crystal; space group; theory; remark; highest phonon wavenumber at q = 0 (without LO–TO splitting) [cm^-1]
CaLaAu4; Imm2; PET-OMat-S (machine-learned potential); without LO-TO splitting; 168